Simulation summary

Formula, Space group, Method, Result
wurtzite AlP, -, GFN1-xTB (tight binding), unit cell volume 86.05 Å³; number of atoms in the cell 4
HgCuAgI4, P222, DFT (PBE), unit cell volume (Z = 1) 265.6 Å³; volume per atom 37.95 Å³
RbNaZnS2, C2/c, DFT (PBEsol), cell volume (Z = 4) 499.3 Å³
VNbO4, C2/m, r2SCAN+U, unit cell volume (Z = 4) 308.6 Å³
HgSnS, P21/m, DFT (PBEsol), unit-cell volume (6 atoms) 156.1 Å³; volume per atom 26.02 Å³
Pd2CaAs4, I4/mmm, PET-MAD-S 1.6 (machine-learned potential), unit cell volume (14 atoms) 316.8 Å³
TiHfO4, I41/amd, DFT (PBEsol), cell volume (24 atoms) 287.3 Å³; volume per atom 11.97 Å³
CuAl3, P4/mmm, EAM (force field), volume of the unit cell (4 atoms) 56.23 Å³; volume per atom 14.06 Å³
InAlN2, R3m, WC, cell volume V (hexagonal axes) 157.2 Å³; number of formula units Z 3
NaGe3P3, Pmc21, DFT (r2SCAN), conventional cell volume (Z = 2) 318.4 Å³
RaAcS2, I41/amd, DFT (r2SCAN), conventional cell volume (Z = 4) 507.2 Å³
Pb4SSe3, I4/mmm, GFN1-xTB (tight binding), volume of the unit cell 803.3 Å³; number of formula units Z 4
CuYTe2, Pnma, DFT (r2SCAN), unit cell volume (Z = 4) 454.9 Å³; volume per atom 28.43 Å³
Ta5Re, P4/mmm, r2SCAN+rVV10, volume of the unit cell 103.3 Å³; number of atoms in the cell 6
AlW4C2As, P-6m2, MACE-MPA-0 (machine-learned potential), unit cell volume (8 atoms) 105.1 Å³
PbSbAsO6, P312, DFT (PBE), cell volume 128.2 Å³; number of atoms in the cell 9
AlInPSb, P3m1, PET-OMat-S (machine-learned potential), volume of the conventional unit cell 112.9 Å³; number of formula units Z 1; volume per atom 28.23 Å³
Au2Rb4HCl, P2/m, DFT (r2SCAN), conventional cell volume (8 atoms) 297.3 Å³
AlMn2, I4/mmm, hybrid DFT (HSE06), cell volume V (6 atoms) 66.99 Å³
rock salt InTe, -, DFT (r2SCAN), volume of the unit cell 242.0 Å³; number of atoms in the cell 8
GaInHf2Sc2N2, P3m1, DFT (r2SCAN), volume of the conventional unit cell (8 atoms) 129.8 Å³
RuRe3, Imm2, DFT (PBEsol), volume of the conventional unit cell (8 atoms) 113.9 Å³; volume per atom 14.23 Å³
Mo4Co2Ta3, P-3m1, DFT (PBEsol), volume of the conventional unit cell (9 atoms) 135.5 Å³
TiAlNS2, Pm, r2SCAN+rVV10, unit cell volume 1203 Å³; number of formula units Z 16